compound	symmetry	method	remark	result
GaSbO4	P21212	r2SCAN+rVV10	-	volume of the conventional unit cell 126.2 Å³; number of atoms in the cell 12
BeAl2Te2Se2	P1	PET-OMat-S (machine-learned potential)	-	volume of the conventional unit cell (Z = 1) 182.9 Å³
BaB6	Pm-3m	GGA-PBE	-	volume of the conventional unit cell (Z = 1) 77.84 Å³
Ba2Zn3Se5	Cm	r²SCAN	-	volume of the conventional unit cell (Z = 2) 553.4 Å³
TiCo2NiSi5	P3m1	r²SCAN	-	volume of the conventional unit cell (9 atoms) 118.6 Å³
YRhCoP2	I-4m2	GGA-PBEsol	not the ground state	volume of the conventional unit cell 142.9 Å³; number of formula units Z 2
HfIn	P4/nmm	SevenNet-0 (machine-learned potential)	doubtful: it relaxed to a cell whose proportions differ from the given one's by over 8%	volume of the conventional unit cell (Z = 2) 93.62 Å³
AuAgSn2	Imm2	PET-OMat-S (machine-learned potential)	-	volume of the conventional unit cell 384.0 Å³; number of formula units Z 4
Cs2CoO3	Cmce	r²SCAN	-	volume of the conventional unit cell (Z = 8) 1038 Å³; volume per atom 21.62 Å³
LiNbIrTl	F-43m	vdW-DF-C09	-	volume of the conventional unit cell (Z = 4) 258.3 Å³; volume per atom 16.14 Å³
MnFeGaO4	Imma	r²SCAN	-	volume of the conventional unit cell 302.1 Å³; number of atoms in the cell 28; volume per atom 10.79 Å³
LiCaVO4	Imma	r2SCAN+U	-	volume of the conventional unit cell (28 atoms) 337.7 Å³; volume per atom 12.06 Å³
InAl2N3	P3m1	SevenNet-l3i5 (machine-learned potential)	-	volume of the conventional unit cell 148.1 Å³; number of atoms in the cell 12
double perovskite LiLa2NbO6	-	HSE06	-	volume of the conventional unit cell 257.8 Å³; number of atoms in the cell 20
PdAuIn2	Fm-3m	GGA-PBEsol	-	volume of the conventional unit cell (Z = 4) 292.5 Å³
Ta6RuRh5	Immm	r²SCAN	-	volume of the conventional unit cell (24 atoms) 375.4 Å³
Ba3In2O6	I4/mmm	GGA-PBEsol	-	volume of the conventional unit cell 375.8 Å³; number of formula units Z 2
MoW2Ru3Ni6	C2/m	SevenNet-l3i5 (machine-learned potential)	-	volume of the conventional unit cell 308.4 Å³; number of formula units Z 2; volume per atom 12.85 Å³
Co2Pt5Cu2	P-3m1	r²SCAN	-	volume of the conventional unit cell 123.6 Å³; number of atoms in the cell 9
Hf5N2	C2/c	r²SCAN	-	volume of the conventional unit cell 461.2 Å³; number of atoms in the cell 28
Rb3Cr3Se2S4	P1	MACE-MPA-0 (machine-learned potential)	-	volume of the conventional unit cell 277.5 Å³; number of atoms in the cell 12; volume per atom 23.13 Å³
ScNb3	P2/m	GGA-PBE	-	volume of the conventional unit cell 77.01 Å³; number of atoms in the cell 4
defect chalcopyrite HgIn2Te4	-	GGA-PBEsol	-	volume of the conventional unit cell (Z = 2) 478.7 Å³
Ca3Ga2P4	C2/c	HSE06	-	volume of the conventional unit cell (36 atoms) 805.3 Å³; volume per atom 22.37 Å³
YScAg2	Fm-3m	SCAN	-	volume of the conventional unit cell 344.8 Å³; number of formula units Z 4; volume per atom 21.55 Å³
RbH8InN4	P4/n	GGA-PBEsol	-	volume of the conventional unit cell (Z = 2) 312.3 Å³
CsYIn2Br6	R3	r²SCAN	-	volume of the conventional unit cell (hexagonal axes) 1239 Å³; number of atoms in the cell 30
HfMnAl	Cmcm	r²SCAN	-	volume of the conventional unit cell 399.4 Å³; number of atoms in the cell 24; volume per atom 16.64 Å³
HfZr2Ru4Ge4	Immm	HISS	-	volume of the conventional unit cell (Z = 2) 354.4 Å³
MoWO5	Fmm2	GGA-PBEsol	-	volume of the conventional unit cell (Z = 4) 492.2 Å³
InGaAl3Sb5	Imm2	GGA-PBEsol	-	volume of the conventional unit cell 601.3 Å³; number of atoms in the cell 20
Mg2ZnP2	P3m1	GGA-PBEsol	-	volume of the conventional unit cell 90.14 Å³; number of atoms in the cell 5